Compound  Symmetry  Case  Theory  Remark  Result
W2O11P2  Pnma, no. 62  C_{O}, crystallographic site 4c, frac. coords. [0.33, 0.25, 0.52]  r2SCAN with HSE06 band edges  further charges may be stable  zero-phonon transition energy for hole capture by the q = +1 defect 2.53 eV; relaxation energy for hole capture in charge state +1 1.32 eV; avg. phonon energy (h⁺ capture at q = +1) 93 meV; lower-bound estimate of the Huang–Rhys parameter S for hole trapping in charge state +1 14.2; classical barrier ΔE_b for non-radiative hole capture in the +1 charge state 0.28 eV; PL peak position for radiative hole capture by the +1 charge state 1.21 eV
MoAl2O6  P42/mnm, no. 136  V_{Al}  r2SCAN with HSE06 band edges  -  zero-phonon transition energy for hole capture by the q = 0 defect 1.16 eV; classical barrier ΔE_b for non-radiative hole capture in the 0 charge state 0.00 eV
AlCa3P3  Pnma, no. 62  Al_{P}, crystallographic site 4c, frac. coords. [0.04, 0.25, 0.35]  r2SCAN with HSE06 band edges  -  zero-phonon transition energy for hole capture by the q = -1 defect 0.99 eV; relaxation energy for hole capture in charge state -1 0.30 eV; avg. phonon energy (h⁺ capture at q = -1) 31 meV; lower-bound estimate of the Huang–Rhys parameter S for hole trapping in charge state -1 9.7; classical barrier ΔE_b for non-radiative hole capture in the -1 charge state 0.39 eV; PL peak position for radiative hole capture by the -1 charge state 0.69 eV
W2MoSe6  P-6m2  Se on W's site  r2SCAN+rVV10 with HSE06 band edges  -  zero-phonon transition energy for hole capture by the q = -1 defect 0.93 eV; relaxation energy for hole capture in charge state -1 0.03 eV; PL peak position for radiative hole capture by the -1 charge state 0.89 eV; PL band width W(300 K) for hole capture by the -1 state 0.10 eV
InAuS  P21/c, no. 14  In_{S}  r2SCAN with HSE06 band edges  further charges may be stable  zero-phonon transition energy for hole capture by the q = +2 defect 0.69 eV; relaxation energy for hole capture in charge state +2 0.16 eV; avg. phonon energy (h⁺ capture at q = +2) 17 meV; lower-bound estimate of the Huang–Rhys parameter S for hole trapping in charge state +2 9.8; classical barrier ΔE_b for non-radiative hole capture in the +2 charge state 0.44 eV; PL peak position for radiative hole capture by the +2 charge state 0.53 eV
α-Ga2O3  -  C_{O}  r2SCAN with HSE06 band edges  -  zero-phonon transition energy for hole capture by the q = +2 defect 2.45 eV; relaxation energy for hole capture in charge state +2 1.11 eV; avg. phonon energy (h⁺ capture at q = +2) 82 meV; lower-bound estimate of the Huang–Rhys parameter S for hole trapping in charge state +2 13.6; classical barrier ΔE_b for non-radiative hole capture in the +2 charge state 0.40 eV; PL peak position for radiative hole capture by the +2 charge state 1.34 eV
YWN3  C2/c  W on N's site, site 8f at 0.13 0.24 0.15  r2SCAN with HSE06 band edges  further charges may be stable  zero-phonon transition energy for hole capture by the q = +1 defect 1.86 eV; relaxation energy for hole capture in charge state +1 0.38 eV; avg. phonon energy (h⁺ capture at q = +1) 67 meV; classical barrier ΔE_b for non-radiative hole capture in the +1 charge state 1.45 eV; PL peak position for radiative hole capture by the +1 charge state 1.48 eV; PL band width W(300 K) for hole capture by the +1 state 0.40 eV
tetragonal GaAgS2  -  S_{i}  r2SCAN with HSE06 band edges  -  zero-phonon line energy E_ZPL for capture of an electron by the defect with charge +1 1.75 eV; relaxation energy for electron capture in charge state +1 0.21 eV; mean phonon energy E_ph for capture of an electron by the +1 charge state 38 meV; lower limit of the Huang-Rhys parameter for electron capture at q = +1 5.4; classical electron capture barrier for charge state +1 2.88 eV; peak emission energy E_em for electron capture at charge +1 (if radiative) 1.54 eV
beta-Si3N4  P63/m, no. 176  In_{Si}  DD-RSH-CAM  further charges may be stable  zero-phonon line energy E_ZPL for capture of an electron by the defect with charge 0 5.48 eV; relaxation energy for electron capture in charge state 0 0.99 eV; mean phonon energy E_ph for capture of an electron by the 0 charge state 87 meV; lower limit of the Huang-Rhys parameter for electron capture at q = 0 11.5; classical electron capture barrier for charge state 0 5.05 eV; peak emission energy E_em for electron capture at charge 0 (if radiative) 4.48 eV
palmierite-type Sr3P2O8  -  V_{O}, 18h site at (0.16, 0.84, 0.57)  r2SCAN with HSE06 band edges  further charges may be stable  zero-phonon line energy E_ZPL for capture of an electron by the defect with charge +2 3.97 eV; relaxation energy for electron capture in charge state +2 3.04 eV; mean phonon energy E_ph for capture of an electron by the +2 charge state 24 meV; lower limit of the Huang-Rhys parameter for electron capture at q = +2 126.0; classical electron capture barrier for charge state +2 0.07 eV
YRbS2  R-3m, no. 166  Mg_{Y}  r2SCAN+rVV10 with HSE06 band edges  -  zero-phonon line energy E_ZPL for capture of an electron by the defect with charge 0 2.59 eV; relaxation energy for electron capture in charge state 0 0.82 eV; mean phonon energy E_ph for capture of an electron by the 0 charge state 27 meV; lower limit of the Huang-Rhys parameter for electron capture at q = 0 30.7; classical electron capture barrier for charge state 0 0.95 eV; peak emission energy E_em for electron capture at charge 0 (if radiative) 1.77 eV
Ba6SrZrB6O18  R-3, no. 148  Be_{B}  r2SCAN with HSE06 band edges  -  zero-phonon line energy E_ZPL for capture of an electron by the defect with charge 0 4.52 eV; relaxation energy for electron capture in charge state 0 1.27 eV; mean phonon energy E_ph for capture of an electron by the 0 charge state 64 meV; lower limit of the Huang-Rhys parameter for electron capture at q = 0 19.9; classical electron capture barrier for charge state 0 2.09 eV; peak emission energy E_em for electron capture at charge 0 (if radiative) 3.25 eV